{"compound": "Sr₂Au₇Sn", "space_group": "No. 115", "method": "DFT-r2SCAN", "average Bader volume per Sr atom [Å³]": 19.0, "average Bader volume per Au atom [Å³]": 24.5, "average Bader volume per Sn atom [Å³]": 22.0}
{"compound": "U₂Pu₃O₁₀", "space_group": "No. 12", "method": "r2SCAN+U", "average Bader volume per U atom [Å³]": 15.8, "average Bader volume per Pu atom [Å³]": 15.5, "average Bader volume per O atom [Å³]": 12.2}
{"compound": "SrAgAuSn₂", "space_group": "No. 119", "method": "DFT-r2SCAN", "average Bader volume per Sr atom [Å³]": 20.9, "average Bader volume per Ag atom [Å³]": 23.3, "average Bader volume per Au atom [Å³]": 28.1, "average Bader volume per Sn atom [Å³]": 27.6}
{"compound": "LaY₃Cr₄O₁₂", "space_group": "No. 6", "method": "r2SCAN+U", "average Bader volume per La atom [Å³]": 16.6, "average Bader volume per Y atom [Å³]": 12.1, "average Bader volume per Cr atom [Å³]": 7.5, "average Bader volume per O atom [Å³]": 11.8}
{"compound": "Ag₃OF₂", "space_group": "No. 62", "method": "DFT-r2SCAN", "average Bader volume per Ag atom [Å³]": 16.1, "average Bader volume per O atom [Å³]": 11.0, "average Bader volume per F atom [Å³]": 11.5}
{"compound": "ThNiCd", "space_group": "No. 63", "method": "DFT-r2SCAN", "average Bader volume per Th atom [Å³]": 23.5, "average Bader volume per Ni atom [Å³]": 17.1, "average Bader volume per Cd atom [Å³]": 24.7}
{"compound": "Sr2AgIn6", "space_group": "P-3m1", "method": "DFT-r2SCAN", "average Bader volume per Sr atom [Å³]": 21.2, "average Bader volume per Ag atom [Å³]": 25.3, "average Bader volume per In atom [Å³]": 29.5}
{"compound": "KNbO₃", "space_group": "No. 38", "method": "DFT-r2SCAN", "average Bader volume per K atom [Å³]": 15.8, "average Bader volume per Nb atom [Å³]": 9.2, "average Bader volume per O atom [Å³]": 13.4}
{"compound": "SrCaZnF₆", "space_group": "No. 163", "method": "DFT-r2SCAN", "average Bader volume per Sr atom [Å³]": 17.8, "average Bader volume per Ca atom [Å³]": 11.7, "average Bader volume per Zn atom [Å³]": 8.6, "average Bader volume per F atom [Å³]": 16.7}
{"compound": "Sr₂GaSn", "space_group": "No. 38", "method": "DFT-r2SCAN", "average Bader volume per Sr atom [Å³]": 22.9, "average Bader volume per Ga atom [Å³]": 39.5, "average Bader volume per Sn atom [Å³]": 46.9}
{"compound": "NiCd", "space_group": "Fd-3m", "method": "DFT-r2SCAN", "average Bader volume per Ni atom [Å³]": 12.3, "average Bader volume per Cd atom [Å³]": 18.2}
{"compound": "Y2GeTe4", "space_group": "C2/m", "method": "r2SCAN+rVV10", "average Bader volume per Y atom [Å³]": 16.4, "average Bader volume per Ge atom [Å³]": 20.2, "average Bader volume per Te atom [Å³]": 43.8}
{"compound": "Y₃RhAg₂In₃", "space_group": "No. 189", "method": "DFT-r2SCAN", "average Bader volume per Y atom [Å³]": 16.6, "average Bader volume per Rh atom [Å³]": 23.1, "average Bader volume per Ag atom [Å³]": 27.8, "average Bader volume per In atom [Å³]": 24.6}
{"compound": "Ta₂RuPt₆", "space_group": "No. 12", "method": "DFT-r2SCAN", "average Bader volume per Ta atom [Å³]": 11.8, "average Bader volume per Ru atom [Å³]": 14.2, "average Bader volume per Pt atom [Å³]": 16.9}
{"compound": "V₄AlC₂S", "space_group": "No. 187", "method": "DFT-r2SCAN", "average Bader volume per V atom [Å³]": 9.3, "average Bader volume per Al atom [Å³]": 17.7, "average Bader volume per C atom [Å³]": 10.9, "average Bader volume per S atom [Å³]": 15.9}
{"compound": "KAmPo₂", "space_group": "No. 166", "method": "r2SCAN+rVV10", "average Bader volume per K atom [Å³]": 23.0, "average Bader volume per Am atom [Å³]": 24.5, "average Bader volume per Po atom [Å³]": 54.4}
{"compound": "LaYbO₃ perovskite", "method": "DFT-r2SCAN", "average Bader volume per La atom [Å³]": 18.8, "average Bader volume per Yb atom [Å³]": 11.9, "average Bader volume per O atom [Å³]": 14.4}
{"compound": "Li₂MgTi₉O₂₀", "space_group": "No. 6", "method": "DFT-r2SCAN", "average Bader volume per Li atom [Å³]": 3.0, "average Bader volume per Mg atom [Å³]": 4.7, "average Bader volume per Ti atom [Å³]": 7.0, "average Bader volume per O atom [Å³]": 14.3}
{"compound": "C16H13N3O4S2", "space_group": "P-1", "method": "r2SCAN+rVV10", "average Bader volume per C atom [Å³]": 10.1, "average Bader volume per H atom [Å³]": 6.2, "average Bader volume per O atom [Å³]": 19.3, "average Bader volume per N atom [Å³]": 14.4, "average Bader volume per S atom [Å³]": 5.9}
{"compound": "NaMoF₆", "space_group": "No. 12", "method": "r2SCAN+U", "average Bader volume per Na atom [Å³]": 8.2, "average Bader volume per Mo atom [Å³]": 8.9, "average Bader volume per F atom [Å³]": 17.0}
{"compound": "Pd₈Si₂Bi", "space_group": "No. 12", "method": "DFT-r2SCAN", "average Bader volume per Pd atom [Å³]": 16.5, "average Bader volume per Si atom [Å³]": 9.9, "average Bader volume per Bi atom [Å³]": 21.0}
{"compound": "Ce2TaWN6", "space_group": "P21/c", "method": "DFT-r2SCAN", "average Bader volume per Ce atom [Å³]": 16.0, "average Bader volume per Ta atom [Å³]": 9.5, "average Bader volume per W atom [Å³]": 9.5, "average Bader volume per N atom [Å³]": 12.2}
{"compound": "RbCeCo₂Cl₈", "space_group": "No. 148", "method": "r2SCAN+U+rVV10", "average Bader volume per Rb atom [Å³]": 29.8, "average Bader volume per Ce atom [Å³]": 20.1, "average Bader volume per Co atom [Å³]": 12.9, "average Bader volume per Cl atom [Å³]": 31.5}
{"compound": "CaNiAsN", "space_group": "No. 129", "method": "DFT-r2SCAN", "average Bader volume per Ca atom [Å³]": 12.5, "average Bader volume per Ni atom [Å³]": 12.5, "average Bader volume per As atom [Å³]": 17.2, "average Bader volume per N atom [Å³]": 16.9}